LaZn2PN4 in I-42m, no. 121 by r2SCAN (remark: signs depend on the cell's orientation) => ions' part of the Pockels coefficient (r63) 1.06 pm/V, ions' part of the Pockels coefficient (r41) 0.44 pm/V